First-principles data

crystal, space group, method, m_h* along b [m₀], hole mass along the a-axis [m₀], effective hole mass along the crystallographic c axis [m₀]
Na4BaCl6, No. 63, r2SCAN+rVV10, 3.1, 4.4, 5.4